Simulation summary

- R-3m LaCuO2 (01-12) covered by C2221 BaNb2O6 (001): r2SCAN+rVV10 work of separation 2.17 J/m², shortest distance across 1.99 Å, interface dipole 1.34 eV
- Pnma Cr3C (001) covered by Pm-3m LaSn3 (100): r2SCAN+rVV10 work of separation 3.33 J/m², shortest distance across 2.56 Å, contact potential 0.04 eV